First-principles data

* Li2PbCl6 (R-3): r2SCAN+rVV10 unit cell volume (hexagonal axes, Z = 3) 617.0 Å³, volume per atom 22.85 Å³
* zinc-blende BP: optPBE-vdW unit cell volume 95.06 Å³, number of atoms in the cell 8
* K2S3 (Cmc21): PET-OMAD-S (machine-learned potential) unit cell volume (20 atoms) 522.3 Å³
* RbNaAg2Cl4 (I222): r2SCAN+rVV10 unit cell volume 420.0 Å³, number of formula units Z 2
* LiCuO2 (C2/m): SevenNet-0 (machine-learned potential) unit cell volume (8 atoms) 78.04 Å³, volume per atom 9.755 Å³
* Ca2CoTaO6 (P21/m): PBE+U unit cell volume (20 atoms) 237.8 Å³, volume per atom 11.89 Å³
* SnReS2Se2 (P3m1): rev-vdW-DF2 unit cell volume (6 atoms) 129.0 Å³
* CsInTe2 (I4/mcm): r2SCAN+rVV10 unit cell volume (Z = 4) 621.4 Å³